DFT results

CdTl2SiSe4 [I-42m] by DFT-PBEsol → unit-cell volume 416.7 Å³, number of formula units Z 2
Ge2SnSe2Te [Imm2] by PET-OMat-S (machine-learned potential) → volume of the unit cell 321.8 Å³, number of formula units Z 2
Pd9AgBi2 [P4/mmm] by PET-MAD-S 1.6 (machine-learned potential) → unit cell volume 200.4 Å³, number of atoms in the cell 12, volume per atom 16.70 Å³
ScNbSn [P63/mmc] by DFT-r2SCAN → unit cell volume 120.5 Å³, number of formula units Z 2
Sr3Hg2Mg2P4 [P-3m1] by PET-OMAD-S (machine-learned potential) → unit cell volume (Z = 1) 263.9 Å³, volume per atom 23.99 Å³
ZrO2 [Pnma] by DFT-r2SCAN → volume of the unit cell 141.8 Å³, number of atoms in the cell 12
Ag3Au3Sn2 [P-6m2] by DFT-PBEsol → unit cell volume (8 atoms) 146.8 Å³
TiCrP [P-62m] by DFT-r2SCAN → volume of the unit cell 113.7 Å³, number of formula units Z 3, volume per atom 12.63 Å³
Pt2SiAs [P21/m] by DFT-r2SCAN → volume of the unit cell 137.0 Å³, number of atoms in the cell 8
InSbS4 [P2/m] by SevenNet-l3i5+D3(BJ) (machine-learned potential) → volume of the conventional unit cell (Z = 1) 130.4 Å³
ordered Cs0.5Rb0.5CdSb [P4mm] by DFT-HSE06 → cell volume V 217.0 Å³, number of atoms in the cell 6
Ca2ScTaO6 [I4/m] by DFT-PBE → unit cell volume (Z = 2) 253.5 Å³
KLiBr3 [R-3c] by DFT-PBE → cell volume V (hexagonal axes, 30 atoms) 869.4 Å³
Sr2MnAlO6 [P4/mmm] by DFT-PBEsol → volume of the unit cell (10 atoms) 107.8 Å³
ZrTi3Si4 [Pmm2] by DFT-PBE → cell volume 126.3 Å³, number of formula units Z 1, volume per atom 15.79 Å³
chalcopyrite TlAgTe2 by r2SCAN+rVV10 → cell volume (16 atoms) 552.6 Å³